First-principles data

## GaBP2 (P-4m2, No. 115)
r2SCAN+D3(BJ) results
unit cell volume: 62.60 Å³
number of formula units Z: 1
volume per atom: 15.65 Å³

## NiAu2In4 (R-3m, No. 166)
r2SCAN+rVV10 results
cell volume V (hexagonal axes): 441.9 Å³
number of atoms in the cell: 21

## CoWSb2 (P63/mmc, No. 194)
SOGGA11 results
unit cell volume (8 atoms): 152.4 Å³

## CoPt3O6 (Cmmm, No. 65)
r2SCAN+U results
cell volume V: 223.6 Å³
number of atoms in the cell: 20

## Al2O3 (Cmc21, No. 36)
PBEsol results
unit cell volume: 266.3 Å³
number of formula units Z: 4

## AcOCl (P4/nmm)
HSE06 results
unit cell volume (6 atoms): 128.9 Å³

## cubic NaTaO3 (Pm-3m)
r²SCAN results
cell volume V (Z = 1): 61.35 Å³

## Ga3PAs2 (P3m1, No. 156)
PBE results
volume of the unit cell: 136.6 Å³
number of atoms in the cell: 6